Calculations on Ni5Pd (P4/mmm) with r²SCAN+SOC (remark: another spin order may be lower) yield a total spin moment of 3.91 μB/formula unit.
Calculations on GaGe2 (Pmma) with DFT (r2SCAN) yield a total spin moment of 0.00 μB/formula unit.
Calculations on ZrS2I2 (C2/m) with rev-vdW-DF2 yield a total spin moment of 0.00 μB/formula unit.
With vdW-DF-cx, we obtain for TiCo (Pm-3m) (remark: doubtful) a total spin moment of 0.15 μB/formula unit.
With DFT (r2SCAN), we obtain for La2CoRuO6 (P2_1/c) a total spin moment of 0.00 μB/formula unit.
Calculations on CuAlF6 (P-3) with DFT (r2SCAN) (remark: doubtful; another spin order may be lower) yield a total spin moment of 0.67 μB/formula unit.
With DFT (r2SCAN), we obtain for ZrTcSi (P-62m) a total spin moment of 0.00 μB/formula unit.
With hybrid DFT (HSE06), we obtain for scheelite-type LuVO4 (I4_1/a) a total spin moment of 0.00 μB/formula unit.
With hybrid DFT (HSE06), we obtain for MnO (Pbca) a total spin moment of 0.00 μB/formula unit.
With DFT (r2SCAN), we obtain for Nb15SiB16 (Cmm2) a total spin moment of 0.00 μB/formula unit.
Calculations on Ni4FeGeO8 (R3m) with r²SCAN+U yield a total spin moment of 2.00 μB/formula unit.
Calculations on PbFCl-type LaSF with DFT (r2SCAN) yield a total spin moment of 0.00 μB/formula unit.
With DFT (r2SCAN), we obtain for Sc2Mn3Co (Cmcm) a total spin moment of 2.45 μB/formula unit.
Calculations on Pb5ZrV4O15 (Pmm2) with PBE+U yield a total spin moment of 0.00 μB/formula unit.
Calculations on Sr2FeMoO6 (C2/m) with r²SCAN+U yield a total spin moment of 4.0 μB/formula unit.
With r²SCANh, we obtain for Ca2MgMn2(CN2)5 (C2/m) a total spin moment of 0.00 μB/formula unit.
Calculations on NbNi4 (R-3m) with WC (remark: another spin order may be lower) yield a total spin moment of 1.81 μB/formula unit.
With DFT (r2SCAN), we obtain for La12InGe5 (Immm) a total spin moment of 0.00 μB/formula unit.
Calculations on WMn3Co4P4 (Pm) with DFT-PBEsol (remark: another spin order may be lower) yield a total spin moment of 9.72 μB/formula unit.
With DFT (r2SCAN), we obtain for Cs3RbEu4Mo8O32 (C2) (remark: the magnetic order is undecided) a total spin moment of 24.0 μB/formula unit.
With hybrid DFT (HSE06), we obtain for YSb(PO4)2 (I-4m2) a total spin moment of 0.00 μB/formula unit.
Calculations on Cs6OCl4 (R-3c) with hybrid DFT (HSE06) yield a total spin moment of 0.00 μB/formula unit.
Calculations on Sr3CuZn3 (Imm2) with DFT (r2SCAN) yield a total spin moment of 0.00 μB/formula unit.
Calculations on BaBeSi (P6_3/mmc) with r²SCAN+rVV10 yield a total spin moment of 0.00 μB/formula unit.